Simulation summary

Tl3Er2SbS6 (C2/m) / r2SCAN+rVV10 / density of states effective mass for electrons 0.37 m₀ / effective density of states in the conduction band at 300 K 5.6e+18 cm^-3 / spacing of the two lowest CBs 1.05 eV / effective mass of a hole (m*_h) 0.51 m₀ / hole DOS effective mass 0.52 m₀ / valence band effective density of states N_v at 300 K 9.4e+18 cm^-3
triclinic C₁₆H₁₂Br₂F₂S₂ (P1̄) / r2SCAN+rVV10 / density of states effective mass for electrons 1.6 m₀ / effective density of states in the conduction band at 300 K 4.9e+19 cm^-3 / spacing of the two lowest CBs 0.03 eV / effective mass of a hole (m*_h) 6.0 m₀ / hole DOS effective mass 8.5 m₀ / valence band effective density of states N_v at 300 K 6.3e+20 cm^-3
Ba2Ta6O15(TeO3)2 (C2/m) / r²SCAN / density of states effective mass for electrons 2.3 m₀ / effective density of states in the conduction band at 300 K 8.9e+19 cm^-3 / spacing of the two lowest CBs 0.00 eV / effective mass of a hole (m*_h) 4.3 m₀ / hole DOS effective mass 5.6 m₀ / valence band effective density of states N_v at 300 K 3.3e+20 cm^-3
monoclinic K₂(H₆TeO₆)(NO₃)₂·2H₂O (P2₁/c) / r²SCAN / density of states effective mass for electrons 3.1 m₀ / effective density of states in the conduction band at 300 K 1.3e+20 cm^-3 / spacing of the two lowest CBs 0.00 eV / hole DOS effective mass 32 m₀ / valence band effective density of states N_v at 300 K 4.6e+21 cm^-3 / energy separation ΔE to the next valence band 0.00 eV
Na2HgZrSe4 (P2/m) / r2SCAN+rVV10 / density of states effective mass for electrons 1.5 m₀ / effective density of states in the conduction band at 300 K 4.6e+19 cm^-3 / spacing of the two lowest CBs 0.48 eV / effective mass of a hole (m*_h) 0.52 m₀ / hole DOS effective mass 1.1 m₀ / valence band effective density of states N_v at 300 K 3.1e+19 cm^-3
monoclinic Cu₂MoO₅ (C2/m) / r²SCAN / density of states effective mass for electrons 7.5 m₀ / effective density of states in the conduction band at 300 K 5.1e+20 cm^-3 / energy of the next same-spin conduction band above the lowest conduction band 0.01 eV / effective mass of a hole (m*_h) 5.0 m₀ / hole DOS effective mass 5.3 m₀ / valence band effective density of states N_v at 300 K 3e+20 cm^-3
NiGeIrO6 (P-31c) / r2SCAN+U / density of states effective mass for electrons 3.4 m₀ / effective density of states in the conduction band at 300 K 1.6e+20 cm^-3 / energy of the next same-spin conduction band above the lowest conduction band 0.00 eV / effective mass of a hole (m*_h) 2.5 m₀ / hole DOS effective mass 3.4 m₀ / valence band effective density of states N_v at 300 K 1.6e+20 cm^-3
monoclinic tetrafluorobenzene (C₆H₂F₄) (P2₁/c) / r2SCAN+rVV10 / density of states effective mass for electrons 6.4 m₀ / effective density of states in the conduction band at 300 K 4e+20 cm^-3 / spacing of the two lowest CBs 0.00 eV / effective mass of a hole (m*_h) 4.0 m₀ / hole DOS effective mass 11 m₀ / valence band effective density of states N_v at 300 K 9.4e+20 cm^-3
orthorhombic SrY₂H₈ (Immm) / r²SCAN / density of states effective mass for electrons 2.0 m₀ / effective density of states in the conduction band at 300 K 7.1e+19 cm^-3 / spacing of the two lowest CBs 1.55 eV / effective mass of a hole (m*_h) 0.26 m₀ / hole DOS effective mass 0.46 m₀ / valence band effective density of states N_v at 300 K 7.7e+18 cm^-3
Sc2HfS5 (Cmcm) / r²SCAN / density of states effective mass for electrons 1.4 m₀ / effective density of states in the conduction band at 300 K 4.2e+19 cm^-3 / spacing of the two lowest CBs 0.08 eV / effective mass of a hole (m*_h) 0.55 m₀ / hole DOS effective mass 0.84 m₀ / valence band effective density of states N_v at 300 K 1.9e+19 cm^-3
triclinic KFe(NO₃)(PO₄) (P1̄) / r2SCAN+U / density of states effective mass for electrons 30 m₀ / effective density of states in the conduction band at 300 K 4.1e+21 cm^-3 / energy of the next same-spin conduction band above the lowest conduction band 0.00 eV / effective mass of a hole (m*_h) 5.9 m₀ / hole DOS effective mass 7.7 m₀ / valence band effective density of states N_v at 300 K 5.4e+20 cm^-3
ErAcPdSe3 (P21/m) / r2SCAN+rVV10 / density of states effective mass for electrons 0.69 m₀ / effective density of states in the conduction band at 300 K 1.5e+19 cm^-3 / spacing of the two lowest CBs 0.27 eV / effective mass of a hole (m*_h) 0.74 m₀ / hole DOS effective mass 0.90 m₀ / valence band effective density of states N_v at 300 K 2.2e+19 cm^-3
monoclinic Ba₂CaCr₂F₁₄ (P2/c) / r2SCAN+U / density of states effective mass for electrons 21 m₀ / effective density of states in the conduction band at 300 K 2.3e+21 cm^-3 / energy of the next same-spin conduction band above the lowest conduction band 0.00 eV / spin splitting between the conduction band edges 1.48 eV / effective mass of a hole (m*_h) 14 m₀ / hole DOS effective mass 8.3 m₀
orthorhombic RbCuMgS₂ (Cmme) / r2SCAN+rVV10 / density of states effective mass for electrons 0.48 m₀ / effective density of states in the conduction band at 300 K 8.4e+18 cm^-3 / spacing of the two lowest CBs 0.35 eV / effective mass of a hole (m*_h) 1.4 m₀ / hole DOS effective mass 3.2 m₀ / valence band effective density of states N_v at 300 K 1.4e+20 cm^-3
rhombohedral Li₆TlIrO₆ (R3̄m) / r²SCAN / density of states effective mass for electrons 8.8 m₀ / effective density of states in the conduction band at 300 K 6.6e+20 cm^-3 / energy of the next same-spin conduction band above the lowest conduction band 0.00 eV / effective mass of a hole (m*_h) 7.9 m₀ / hole DOS effective mass 9.4 m₀ / valence band effective density of states N_v at 300 K 7.2e+20 cm^-3